Calculated properties

r2SCAN meta-GGA gives BaSn2O3 in Cmcm, #63 a formation energy of -1.96 eV per atom.
r²SCAN+rVV10 gives NiBi2 in Pnma, #62 a formation energy of 0.01 eV per atom.
r2SCAN meta-GGA predicts that Ba3PdAu in C2/m, #12 has a formation energy of -0.56 eV per atom.
MACE-MPA-0 (machine-learned potential) predicts that Mg2GeO4 (magnesium orthogermanate) in I-42m, #121 has a formation energy of -2.42 eV per atom.
MS0 gives BaAl2Po4 in I422, #97 (remark: doubtful: it includes the strain energy of another functional's geometry) a formation energy of -0.64 eV per atom.
r2SCAN meta-GGA gives MgZnSi in F-43m, #216 a formation energy of -0.05 eV per atom.
r²SCAN+rVV10 predicts that NaCaLaCl6 in P-31c has a formation energy of -2.62 eV per atom.
DFT (PBEsol) gives AgTlGeF6 in P312, #149 a formation energy of -2.01 eV per atom.
r2SCAN meta-GGA gives BaCu3Ge2 in C2/m a formation energy of -0.26 eV per atom.
r2SCAN meta-GGA gives Ca5AgSn4 in P4/mmm a formation energy of -0.61 eV per atom.
r2SCAN meta-GGA predicts that Sn2Zn3S3Se2 in R3m, #160 (remark: doubtful: it includes the strain energy of another functional's geometry) has a formation energy of -0.59 eV per atom.
r²SCAN+rVV10 gives Al5As3Se3 in Pmm2, #25 a formation energy of -0.78 eV per atom.
r2SCAN meta-GGA gives Ni9InSb2 in P-3m1, #164 a formation energy of -0.10 eV per atom.
r2SCAN meta-GGA gives InHfNbO6 in P-31c, #163 a formation energy of -2.84 eV per atom.
DFT (PBEsol) predicts that LiScIrP in F-43m, #216 has a formation energy of -0.80 eV per atom.
r2SCAN meta-GGA gives Mn2Ge2STe3 in R3m, #160 (remark: not the ground state) a formation energy of -0.31 eV per atom.